formula  space group  functional  hyperbolic bandwidth [eV]  mean imaginary part of the interband dielectric function from 800 to 2500 nm
tetragonal SrPtZnGa$_{2}$ intermetallic  I-4m2  r²SCAN  0.00  28